DFT (r2SCAN) gives strontium aluminum tin oxide (Sr<sub>3</sub>Al<sub>2</sub>SnO<sub>9</sub>) (space group P-3m1) a net spin moment with SOC of 2.00 μB per formula unit. DFT (r2SCAN) predicts that Y8Pt (space group P-62m) has a net spin moment with SOC of 0.68 μB per formula unit. DFT (r2SCAN) predicts that Pd<sub>3</sub>Pt<sub>4</sub>Cu<sub>2</sub> intermetallic (space group C2/m) has a net spin moment with SOC of 0.00 μB per formula unit. DFT (r2SCAN) gives francium manganese selenide (FrMn<sub>5</sub>Se<sub>8</sub>) (space group C2/m) a net spin moment with SOC of 20.00 μB per formula unit. r²SCAN+rVV10 predicts that PtBa<sub>6</sub>As<sub>2</sub>N (space group P2<sub>1</sub>/c) has a net spin moment with SOC of 0.98 μB per formula unit. DFT (r2SCAN) gives BaSr3Au2 (space group C2/m) a net spin moment with SOC of 0.10 μB per formula unit. DFT (r2SCAN) predicts that cubic Cs4NaPu3O12 (space group Im-3m, #229) has a net spin moment with SOC of 2.74 μB per formula unit. DFT (r2SCAN) predicts that cesium actinium uranium oxide (Cs<sub>2</sub>AcU<sub>3</sub>O<sub>12</sub>) (space group R-3m) has a net spin moment with SOC of 0.00 μB per formula unit.